DFT results

[DFT-r2SCAN] RuPtO₄ in I4₁md, #109: avg. Bader vol. (Pt) = 12.3 Å³, avg. Bader vol. (Ru) = 10.7 Å³, avg. Bader vol. (O) = 10.3 Å³
[DFT-r2SCAN] YCoZn2 in Cmcm: avg. Bader vol. (Y) = 15.9 Å³, avg. Bader vol. (Co) = 16.4 Å³, avg. Bader vol. (Zn) = 18.1 Å³
[DFT-r2SCAN] Sr2Zn3F10 in C2/m: avg. Bader vol. (Sr) = 16.9 Å³, avg. Bader vol. (Zn) = 8.3 Å³, avg. Bader vol. (F) = 13.0 Å³
[r2SCAN+U] MnSn2O6 in P42/mnm: avg. Bader vol. (Mn) = 6.8 Å³, avg. Bader vol. (Sn) = 9.8 Å³, avg. Bader vol. (O) = 12.3 Å³
[r2SCAN+rVV10] C14H10BrF3O4 in P-1: avg. Bader vol. (C) = 8.5 Å³, avg. Bader vol. (H) = 6.3 Å³, avg. Bader vol. (O) = 16.0 Å³, avg. Bader vol. (Br) = 36.5 Å³, avg. Bader vol. (F) = 14.7 Å³
[r2SCAN+rVV10] bismuth antimonide (BiSb) in R3̄m, #166: avg. Bader vol. (Bi) = 34.5 Å³, avg. Bader vol. (Sb) = 32.0 Å³
[DFT-r2SCAN] CuKP₂O₆ in C2/c, #15: avg. Bader vol. (K) = 19.6 Å³, avg. Bader vol. (Cu) = 17.6 Å³, avg. Bader vol. (P) = 3.0 Å³, avg. Bader vol. (O) = 16.4 Å³
[r2SCAN+rVV10] AsS in Pbcn: avg. Bader vol. (As) = 20.3 Å³, avg. Bader vol. (S) = 24.3 Å³
[r2SCAN+rVV10] SrAs2 in Pnma: avg. Bader vol. (Sr) = 19.1 Å³, avg. Bader vol. (As) = 28.8 Å³
[DFT-r2SCAN] Al₄Ru₃Mn in I4/mmm, #139: avg. Bader vol. (Mn) = 13.8 Å³, avg. Bader vol. (Ru) = 23.6 Å³, avg. Bader vol. (Al) = 5.7 Å³
[r2SCAN+rVV10] ThTe₂At₂ in C2/m, #12: avg. Bader vol. (Th) = 23.3 Å³, avg. Bader vol. (Te) = 43.0 Å³, avg. Bader vol. (At) = 49.2 Å³